Simulation summary

At the r²SCAN+rVV10 level, amorphous Ge24Sb8Te68 (remark: a learned potential made the glass) shows a cv (harmonic, 500 K) of 0.217 J g⁻¹ K⁻¹ and a cv (harmonic, 600 K) of 0.217 J g⁻¹ K⁻¹.

At the r²SCAN+rVV10 level, In27.9Sn8.5Zn2.3O61.2 glass (remark: a learned potential made the glass) shows a cv (harmonic, 100 K) of 0.166 J g⁻¹ K⁻¹, a cv (harmonic, 150 K) of 0.240 J g⁻¹ K⁻¹, a cv (harmonic, 200 K) of 0.297 J g⁻¹ K⁻¹, a cv (harmonic, 250 K) of 0.338 J g⁻¹ K⁻¹, a cv (harmonic, 300 K) of 0.367 J g⁻¹ K⁻¹ and a cv (harmonic, 400 K) of 0.403 J g⁻¹ K⁻¹.

According to r²SCAN+rVV10, Zn24.2Ga20.6O55.2 glass (remark: a learned potential made the glass) has a cv (harmonic, 500 K) of 0.575 J g⁻¹ K⁻¹ and a cv (harmonic, 600 K) of 0.593 J g⁻¹ K⁻¹.

According to r2SCAN, amorphous Co-Zr-B-Fe (17 at.% Zr, 15 at.% B and 12 at.% Fe, balance Co) (remark: a learned potential made the glass) has a cv (harmonic, 500 K) of 0.418 J g⁻¹ K⁻¹ and a cv (harmonic, 600 K) of 0.424 J g⁻¹ K⁻¹.